DFT results

Task: estimate the r2SCAN+SOC result for Si-site Ga (Ga(Si)) (site 1 of 2) in Hf2MoPtSi2 [Pmc21] (site fraction 1/8) (remark: doubtful: it includes the strain energy of another functional's geometry).
Answer: energy of substitution 0.82 eV